Calculated properties

## SrSn3Cl8 [Pm-3m]
r²SCAN results
r2SCAN gap without the coupling: 2.92 eV

## FrAsTeO6 [P312]
r²SCAN results
r2SCAN gap without the coupling: 3.57 eV

## Ag2SnTeSe2 [Cmc21]
r²SCAN results
r2SCAN gap without the coupling: 0.27 eV

## C11H5AuCl2F5N [P-1]
r²SCAN results
r2SCAN gap without the coupling: 2.45 eV

## LaI2F [P63/mmc]
r²SCAN results
r2SCAN gap without the coupling: 3.01 eV

## magnesium gallium fluoride (MgGaF5) [Immm]
r²SCAN results
r2SCAN gap without the coupling: 6.59 eV

## potassium cerium fluoride (K3CeF7) [Cm]
r²SCAN results
r2SCAN gap without the coupling: 3.32 eV

## K2Y2HfSe6 [C2/m]
r²SCAN results
r2SCAN gap without the coupling: 1.93 eV

## CsBiGeTe3 [P21/m]
r²SCAN results
r2SCAN gap without the coupling: 0.90 eV

## C17H14ClN3O4 [C2/c]
r²SCAN results
r2SCAN gap without the coupling: 3.07 eV

## lithium tungsten phosphide (Li6WP4) [P63mc]
r²SCAN results
r2SCAN gap without the coupling: 1.49 eV

## cesium gold oxide (CsAuO2) [Cmcm]
r²SCAN results
r2SCAN gap without the coupling: 2.00 eV

## silver tin bromide (AgSnBr3) [P21/m]
r²SCAN results
r2SCAN gap without the coupling: 2.58 eV

## USb2S6 [C2/m]
r²SCAN results
r2SCAN gap without the coupling: 0.57 eV

## barium zinc diphosphate (BaZnP2O7) [P-1]
r²SCAN results
r2SCAN gap without the coupling: 5.26 eV

## C14H18O7 [P21]
r²SCAN results
r2SCAN gap without the coupling: 4.69 eV

## SrZnAsH [P4/nmm]
r²SCAN results
r2SCAN gap without the coupling: 0.97 eV

## needle-like strontium hafnium selenide [Pnma]
r²SCAN results
r2SCAN gap without the coupling: 0.54 eV

## K3Ca2PaTe6 [C2/m]
r²SCAN results
r2SCAN gap without the coupling: 1.49 eV

## magnesium copper arsenide (MgCuAs) [Pnma]
r²SCAN results
r2SCAN gap without the coupling: 0.25 eV

## Li2Ag2MgF6 [C2/m]
r²SCAN results
r2SCAN gap without the coupling: 2.67 eV

## C3H10N2O5 [Pna21]
r²SCAN results
r2SCAN gap without the coupling: 4.52 eV

## rubidium indium bromide (Rb2InBr5) [I4mm]
r²SCAN results
r2SCAN gap without the coupling: 2.89 eV

## TiOCl3 [P21]
r²SCAN results
r2SCAN gap without the coupling: 2.64 eV

## C9H15NO4 [P-1]
r²SCAN results
r2SCAN gap without the coupling: 4.27 eV

## scandium sesquiselenide (Sc2Se3) [R-3]
r²SCAN results
r2SCAN gap without the coupling: 1.31 eV
experimental value: Sc2Se3 (Fddd): band gap 2.13 eV

## Ca2HgUS6 [R3]
r²SCAN results
r2SCAN gap without the coupling: 1.28 eV

## lead gold sulfide (PbAu2S4) [I41/a]
r²SCAN results
r2SCAN gap without the coupling: 0.27 eV

## Zr3SnO8 [P-43m]
r²SCAN results
r2SCAN gap without the coupling: 4.63 eV

## C8H8Br2O6 [P21/c]
r²SCAN results
r2SCAN gap without the coupling: 2.92 eV

## CaAg2GeSe4 [I222]
r²SCAN results
r2SCAN gap without the coupling: 0.20 eV

## sodium silver aluminum telluride (NaAgAl2Te4) [I-4]
r²SCAN results
r2SCAN gap without the coupling: 2.05 eV